Computed values

MnHf(BO3)2 [R-3], (10-14) surface, on: cation
functional: r²SCAN+U
remark: with the H2O split
E_ads(H2O) on a metal or metalloid ion: -1.65 eV
relative energy of adsorption ΔEad(H2O) − ΔEad(NH3) at a surface metal or metalloid ion: -0.01 eV